DFT results

We ran DFT (r2SCAN) on ZrPdSn (space group F-43m) and found that its maximum thickness-shear-mode (TSM) coupling coefficient k² is 0.1 %, its max. e31,f (clamped film) is 0.11 C m⁻² and its maximum piezoelectric energy-harvesting figure of merit (FOM) is 0.07 GPa.